Computed values

CdCoO2 [R3m] | LDA (remark: not the ground state) | volume of the unit cell (hexagonal axes) 154.9 Å³ | number of atoms in the cell 12
thallium arsenic selenide [R3m] | revPBE+D3 | volume of the unit cell (hexagonal axes, Z = 3) 592.2 Å³ | volume per atom 28.20 Å³
HfSnO4 [Pnc2] | PBE | volume of the unit cell 148.8 Å³ | number of atoms in the cell 12
calcium metavanadate [C2/m] | PBE | volume of the unit cell 282.2 Å³ | number of atoms in the cell 18 | volume per atom 15.68 Å³
Pb3AuSbS5 [Cm] | rev-vdW-DF2 | volume of the unit cell 514.0 Å³ | number of atoms in the cell 20
Ag2HgI3Cl [P1] | r²SCAN | volume of the unit cell (Z = 1) 252.1 Å³
KI [Pm-3m] | PBE | volume of the unit cell (2 atoms) 81.86 Å³ | volume per atom 40.93 Å³
Na2AcLuSe4 [P2/m] | MACE-MPA-0+D3(BJ) (machine-learned potential) | volume of the unit cell 209.2 Å³ | number of formula units Z 1
ZrVW [P3m1] | PBE | volume of the unit cell 212.5 Å³ | number of formula units Z 4
La5Zn2In5 [C2/m] | r²SCAN | volume of the unit cell (24 atoms) 679.7 Å³
ScNiAs [P-62m] | r²SCAN | volume of the unit cell (Z = 3) 136.4 Å³
platinum monoboride [I4/mmm] | r²SCAN | volume of the unit cell (Z = 4) 109.4 Å³ | volume per atom 13.68 Å³
K2(NO2)(NO3) [P1] | r²SCAN | volume of the unit cell (9 atoms) 149.8 Å³
LiCu2Mn6Te9 [Imm2] | r²SCAN | volume of the unit cell (36 atoms) 1066 Å³ | volume per atom 29.60 Å³
SbAlAs2 [P3m1] | r²SCAN | volume of the unit cell 106.8 Å³ | number of formula units Z 1 | volume per atom 26.70 Å³
NaInTe2 [I4/mcm] | HSEsol | volume of the unit cell (Z = 4) 484.3 Å³ | volume per atom 30.27 Å³
YMoPb [P4/nmm] | r²SCAN+rVV10 | volume of the unit cell (6 atoms) 137.4 Å³ | volume per atom 22.90 Å³
AuBO2 [P3m1] | r²SCAN | volume of the unit cell 39.48 Å³ | number of atoms in the cell 4
wurtzite aluminium arsenide | TPSS | volume of the unit cell (Z = 2) 92.98 Å³ | volume per atom 23.25 Å³
VRuIr6 [P4/mmm] | AM05 | volume of the unit cell 109.5 Å³ | number of formula units Z 1
rocksalt lanthanum mononitride | PBEsol | volume of the unit cell (Z = 4) 144.8 Å³
SrMn2Si2 [Fmmm] | HSE06 | volume of the unit cell (Z = 4) 407.0 Å³
Sr2CP2BrI [Cm] | PBEsol | volume of the unit cell 426.1 Å³ | number of formula units Z 2
WSTe [P6_3mc] | optB88-vdW | volume of the unit cell (6 atoms) 133.1 Å³
Ta2Cu2In [I4/mmm] | PBEsol | volume of the unit cell 163.8 Å³ | number of formula units Z 2 | volume per atom 16.38 Å³
RbAuI3 [C2/m] | revPBE+D3 | volume of the unit cell 790.2 Å³ | number of formula units Z 4
In2Ga13RhO24 [P1] | r²SCANh | volume of the unit cell 865.6 Å³ | number of formula units Z 2
MnAu4 [C2/m] | SevenNet-l3i5 (machine-learned potential) (remark: not the ground state) | volume of the unit cell (Z = 2) 172.9 Å³ | volume per atom 17.29 Å³
Sr16TiV7O32 [P4/mmm] | r²SCAN+U | volume of the unit cell 747.0 Å³ | number of atoms in the cell 56 | volume per atom 13.34 Å³
GdOs2B2 [Fddd] | r²SCAN | volume of the unit cell 588.0 Å³ | number of formula units Z 8 | volume per atom 14.70 Å³
cristobalite-type AlPO4 [I-4] | PBE | volume of the unit cell (12 atoms) 193.4 Å³
CsAsBr4 [Cmmm] | LDA | volume of the unit cell (Z = 2) 452.0 Å³ | volume per atom 37.67 Å³